Li2Sn5 (P4/mbm, #127) by r2SCAN -> PDOS(E_F) of tin 5s orbitals per eV per atom of Sn 0.081, PDOS(E_F) of tin 5p orbitals per eV per atom of Sn 0.42
LaNiSi (P63/mmc) by r2SCAN -> g(E_F) 0.89 per eV per atom
Bi3Ga5O12 (Ia-3d) by r2SCAN -> ε_∞ 4.99, vibrational part of the static dielectric constant 48.8, n 2.23, birefringence 0.000, reflectance R (hν < E_g) 0.145, electronic polarizability α_e 33.5 Å³ per formula unit
interface between largely disordered CaPt and a-Al2O3 by r2SCAN with HSE06 band edges (remark: a learned potential made the glass; doubtful) -> p-type barrier height 4.973 eV
cubic LiBr(100) on a cubic BaO(100) substrate by r2SCAN+rVV10 -> interfacial work of separation 0.479 J m-2, shortest film–substrate distance 2.18 Å, interface dipole potential step ΔV 3.66 eV
SrLa2Te4 (I-42d, #122) by r2SCAN+rVV10 -> B_0 48 GPa
CuBC4N4 (P-43m, #215), (111) in-plane biaxial strain of +1.2% by r2SCAN+D3(BJ) -> V/N 15.6 Å³ per atom
CaGe(PO4)2 (C2/c, #15), conduction-band electrons by HSE06 + SOC -> maximum S²σ/τ at 300 K 5.7 ×10¹⁰ W/(m K² s), maximum S²σ/τ at 600 K 17 ×10¹⁰ W/(m K² s), maximum S²σ/τ at 900 K 28 ×10¹⁰ W/(m K² s)
La3Ni2Pt13 (P6/mmm, #191) by r2SCAN -> PDOS(E_F) of lanthanum 5d orbitals per eV per atom of La 0.22, PDOS(E_F) of lanthanum 4f orbitals per eV per atom of La 0.056, PDOS(E_F) of nickel 3d orbitals per eV per atom of Ni 0.85, PDOS(E_F) of platinum 5d orbitals per eV per atom of Pt 0.61
TaPo2Te3 (Cmcm, #63) by vdW-DF-cx -> V/N 30.7 Å³ per atom
Pd9SnSb2 (P4/mmm), 119Sn Mössbauer spectrum by r2SCAN -> isomer shift (IS) at the Sn site relative to CaSnO3 or SnO2 1.67 mm/s, Sn quadrupole splitting 0.08 mm/s, electric field gradient V_zz at Sn -1.00 ×10²¹ V/m², Sn-site field-gradient asymmetry parameter 0.00
Cu2GaAlS4(101) (I-4, #82), top layer Cu, then S, Cu, S and Ga, from the bulk band edges by r2SCAN -> conduction band minimum below the vacuum level 3.58 eV
Zr3O4 (I4/mmm) by LDA -> N(E) within ~0.2 eV of E_F 0.209 states/eV per atom
LiWF5 (C2/c, #15) by r2SCAN+U -> closest Li–F contact distance 1.85 Å, closest W–F contact distance 1.94 Å
Ag2HgGeS4 (Pc, #7), Ag vacancy, lattice site 2a (0.23 0.32 0.75), growth environment most favourable for its incorporation by r2SCAN with HSE06 band edges (remark: further charges may be stable) -> energy of defect formation with the Fermi level at the gap centre 0.33 eV
V2CrMn3 (P4/mmm, #123) by r2SCAN -> imaginary part of the interband dielectric function at 3 eV 20, imaginary part of the interband dielectric function at 5 eV 10
PbBi6Te10 (R-3m, #166) by r2SCAN+rVV10 -> occupation n_5s per Te atom 1.9, DOS-weighted average of E − E_VBM over occupied Te 5s states -10.78 eV, occupation n_5p per Te atom 4.3, DOS-weighted average of E − E_VBM over occupied Te 5p states -2.28 eV
Rb3Nb2AsSe11 (Cc) by r2SCAN+rVV10 -> occupation n_4p per Rb atom 6.0, DOS-weighted average of E − E_VBM over occupied Rb 4p states -10.51 eV, occupation n_4d per Nb atom 4.0, occupation n_4s per As atom 1.8, DOS-weighted average of E − E_VBM over occupied As 4s states -10.55 eV, occupation n_4p per As atom 3.0
FeAl2TeO8 (Cmmm, #65) by r2SCAN+U -> occupation n_5p per Te atom 1.3, DOS-weighted average of E − E_VBM over occupied Te 5p states -6.54 eV, occupation n_2p per O atom 5.0, DOS-weighted average of E − E_VBM over occupied O 2p states -3.41 eV
Tl3Co2Cl8 (C2/m, #12) by r2SCAN+U+rVV10 -> Bader volume averaged over Tl sites 30.7 Å3, Bader volume averaged over Co sites 12.0 Å3, Bader volume averaged over Cl sites 30.3 Å3
Rb2AuTaS4 (Fddd, #70) by r2SCAN+rVV10 -> hull distance 41 meV atom⁻¹, atomisation energy per atom 4.40 eV atom⁻¹, density ρ 4.93 g/cc, spin-orbit-corrected formation energy per atom -1.134 eV atom⁻¹
Sr2Ir3Sb4 (Fmmm, #69) by r2SCAN -> imaginary part of the interband dielectric function at 3 eV 16, imaginary part of the interband dielectric function at 5 eV 7.7
UFeSi (Pnma, #62) by r2SCAN -> area of the smallest commensurate cell on diamond(001) with at most 2% strain 152 Å², misfit strain for the best simple match to diamond(001) 15.9 %
Ca6VO8 (I4/mmm, #139), neutral O vacancy (5-fold site), 30-atom supercell by OFR2 (remark: doubtful: the average over energy may be far from the value at the Fermi level itself, and can even change the other way) -> N(E) within ~0.4 eV of E_F 0.174 states/eV per atom